Computed values

According to SevenNet-0 (machine-learned potential), MgLa2SiS6 (No. 148) has a unit cell volume (hexagonal axes) of 637.8 Å³ and a number of atoms in the cell of 30.
At the MACE-MPA-0 (machine-learned potential) level, thortveitite-type cadmium pyroarsenate shows a unit-cell volume of 319.7 Å³ and a number of formula units Z of 2.
At the r²SCAN level, In4Hf3O12 (No. 2) shows a unit-cell volume of 233.5 Å³ and a number of formula units Z of 1.
According to r²SCAN0, BaGd2CuO5 (Pnma) has a conventional cell volume (Z = 4) of 504.0 Å³ and a volume per atom of 14.00 Å³.
At the MACE-MPA-0 (machine-learned potential) level, SrPd3Cu2 (No. 191) shows a cell volume of 108.6 Å³ and a number of formula units Z of 1.
According to PET-OMat-S (machine-learned potential), VCrNi10 (No. 12) has a cell volume V of 262.5 Å³, a number of formula units Z of 2 and a volume per atom of 10.94 Å³.
According to MACE-MPA-0 (machine-learned potential), CsNaCdO2 (No. 12) has a unit cell volume (Z = 4) of 401.8 Å³.
At the optB88-vdW level, GePb2Te3 (P-3m1) shows a conventional cell volume (6 atoms) of 203.7 Å³ and a volume per atom of 33.96 Å³.
At the HSE level, NiPtAl12 (P-1) shows a unit cell volume (Z = 1) of 214.7 Å³.
According to RPBE, Hf2Zr3O10 (R-3m) has a unit-cell volume (hexagonal axes) of 510.4 Å³, a number of atoms in the cell of 45 and a volume per atom of 11.34 Å³.
According to r²SCAN+rVV10, Zr2PCl2 (No. 164) has a unit-cell volume (Z = 1) of 107.2 Å³.
According to PET-OMat-S (machine-learned potential), CdSnZn2Te4 (No. 82) has a conventional cell volume of 562.1 Å³, a number of atoms in the cell of 16 and a volume per atom of 35.13 Å³.
At the r²SCAN level, AgGaTeSe (No. 24) shows a volume of the unit cell of 443.0 Å³ and a number of formula units Z of 4.
At the HSE level, La2PtZn (No. 38) shows a cell volume V (8 atoms) of 214.5 Å³.
According to GGA-PBEsol, Ba4ZrTi3O12 (Im-3m) has a volume of the conventional unit cell (40 atoms) of 520.8 Å³ and a volume per atom of 13.02 Å³.
According to GGA-PBE, TaTiC2 (No. 187) has a conventional cell volume (Z = 1) of 50.77 Å³.
At the HSE level, RbAuS2O8 (No. 2) shows a volume of the unit cell (12 atoms) of 186.9 Å³ and a volume per atom of 15.57 Å³.
According to GGA-PBE, CrB-type vanadium monoboride has a unit cell volume of 72.60 Å³ and a number of atoms in the cell of 8.
According to GGA-PBEsol, TaNbMo2Co10Al2 (No. 44) has a conventional cell volume (32 atoms) of 378.2 Å³ and a volume per atom of 11.82 Å³.
According to r²SCAN, Ti2NbRh3 (No. 123) has a unit cell volume (6 atoms) of 90.18 Å³.
According to r²SCAN+U+rVV10, NaMn2O3(OH) (No. 7) has a cell volume V (16 atoms) of 159.7 Å³ and a volume per atom of 9.980 Å³.
At the r²SCAN level, Al3C4 (No. 194) shows a unit cell volume (Z = 2) of 157.9 Å³ and a volume per atom of 11.28 Å³.
According to LDA, Cs3FBr2 (No. 187) has a volume of the conventional unit cell of 213.5 Å³, a number of formula units Z of 1 and a volume per atom of 35.59 Å³.
At the GGA-PBEsol level, Rb4SeSO6 (P3m1) shows a conventional cell volume of 248.8 Å³ and a number of formula units Z of 1.
At the LAK level, β-KBiSe2 shows a volume of the unit cell (hexagonal axes, 12 atoms) of 378.0 Å³.
According to LDA, nisbite (nickel diantimonide) has a volume of the conventional unit cell (6 atoms) of 122.0 Å³.
According to PET-MAD-S 1.6 (machine-learned potential), CsRbLi2BrCl3 (No. 8) has a unit cell volume of 473.1 Å³ and a number of atoms in the cell of 16.
According to r²SCAN+rVV10, Sr(OH)Br·4H2O (No. 2) has a unit cell volume of 325.1 Å³ and a number of atoms in the cell of 32.
According to r²SCAN, La2In8Al (No. 123) has a cell volume V (Z = 1) of 292.4 Å³.
According to PBE+D3(BJ), FeTaP2Cl2 (No. 187) has a unit cell volume (6 atoms) of 99.60 Å³.
According to MACE-MPA-0 (machine-learned potential), Ca4Ni4Cd (No. 12) has a unit-cell volume of 391.1 Å³ and a number of formula units Z of 2.
According to GGA-PBE, Pb6SeS5 (C2/m) has a cell volume V (Z = 2) of 662.3 Å³.